Simulation summary

C₈H₆CdCl₂N₄ in Cmcm by r²SCAN+rVV10 -> unit cell volume (84 atoms) 1002 Å³, volume per atom 11.93 Å³
LaSTeTl in R3m by PBEsol -> unit cell volume (hexagonal axes, Z = 3) 382.9 Å³, volume per atom 31.90 Å³
lautite (CuAsS) in Pnma by MACE-MPA-0 (machine-learned potential) -> unit cell volume 241.0 Å³, number of formula units Z 4, volume per atom 20.09 Å³
Ga₂Ge₂Se₅ in P3̄m1 by rev-vdW-DF2 -> unit cell volume (Z = 1) 199.8 Å³